{"formula": "TiTeSe", "sg": "No. 156", "xc": "r²SCAN+rVV10", "plasma energy along the a direction [eV]": 2.62, "ωp,b [eV]": 2.62, "ωp (E ∥ c) [eV]": 0.70, "maximum directional plasma frequency ωp,max [eV]": 2.62}
{"formula": "WC-type ZrTe", "xc": "r²SCAN+rVV10", "plasma energy along the a direction [eV]": 0.92, "ωp,b [eV]": 0.92, "ωp (E ∥ c) [eV]": 1.15, "maximum directional plasma frequency ωp,max [eV]": 1.15}